Simulation summary

- UNi2In [Fm-3m]: BEEF-vdW volume of the unit cell (Z = 4) 277.1 Å³
- VSc17B36 [R-3m, rhombohedral]: r2SCAN volume of the unit cell (hexagonal axes, 162 atoms) 1605 Å³, volume per atom 9.910 Å³